Al (#220) by rSCAN -> cell volume 206.8 Å³, number of atoms in the cell 12
As1 In2 P1 (#115) by GFN1-xTB (tight binding) -> unit cell volume 218.3 Å³, number of formula units Z 2
Cu1 N2 O6 (#15) by r2SCAN meta-GGA -> unit-cell volume (36 atoms) 541.1 Å³
Be3 Se4 Zn1 (#215) by DFT (PBE) -> cell volume V 150.9 Å³, number of formula units Z 1
Hf1 Ti1 Zn1 (#129) by r2SCAN meta-GGA -> volume of the conventional unit cell (6 atoms) 106.7 Å³
Al1 Ga2 N2 P1 (#44) by r2SCAN meta-GGA -> cell volume V (12 atoms) 165.5 Å³
Mg1 Sn2 Te3 (#164) by BLYP -> unit cell volume (Z = 1) 201.1 Å³
Mg6 Se1 Te7 Zn2 (#44) by DFT (PBEsol) -> cell volume V 803.3 Å³, number of formula units Z 2, volume per atom 25.10 Å³
Au1 La1 Sb2 (#129) by PET-MAD-S 1.6 (machine-learned potential) -> unit cell volume (Z = 2) 211.6 Å³
YPd3S4 (Pm-3n) by r2SCAN meta-GGA -> volume of the conventional unit cell (Z = 2) 297.0 Å³
As1 Ca1 I1 Sr1 (#25) by LAK -> unit cell volume 181.4 Å³, number of atoms in the cell 4
Al9 Cu4 Ni2 (#164) by PET-OMat-S (machine-learned potential) -> conventional cell volume 216.8 Å³, number of formula units Z 1
Ta2Nb2W4B3C (Cm) by r2SCAN meta-GGA -> unit cell volume 325.7 Å³, number of formula units Z 2
I2 K2 Na1 O1 Rb1 (#107) by r2SCAN meta-GGA -> cell volume V 479.6 Å³, number of formula units Z 2
H4 Pt1 Sr1 (#71) by HSE06 hybrid DFT -> unit-cell volume (12 atoms) 149.1 Å³
Pt2RhCu3 (P4/mmm) by HSE06 hybrid DFT -> cell volume (6 atoms) 80.91 Å³
Bi3 Hf1 Sr1 (#57) by r2SCAN+rVV10 -> conventional cell volume 626.2 Å³, number of atoms in the cell 20
A-type Lu2O3 (#164) by HSE06 hybrid DFT -> volume of the conventional unit cell 63.97 Å³, number of formula units Z 1
Cd1 S2 Se1 Zn2 (#36) by PET-OMAD-S (machine-learned potential) -> volume of the conventional unit cell 524.9 Å³, number of formula units Z 4
Ta3Nb3As2P4 (Cm) by MACE-MPA-0 (machine-learned potential) -> cell volume 387.9 Å³, number of atoms in the cell 24, volume per atom 16.16 Å³
As1 Ga3 P2 (#119) by PBEsol+D3 -> volume of the conventional unit cell 251.8 Å³, number of atoms in the cell 12
Ge3 S2 Se1 (#164) by r2SCAN meta-GGA -> unit cell volume (6 atoms) 122.8 Å³
Fe5 Ni1 Pt6 (#71) by SevenNet-l3i5 (machine-learned potential) (remark: not the ground state) -> cell volume (24 atoms) 332.6 Å³, volume per atom 13.86 Å³
Gd3CNH2 (R3m) by r2SCAN meta-GGA -> unit-cell volume (hexagonal axes) 310.2 Å³, number of formula units Z 3, volume per atom 14.77 Å³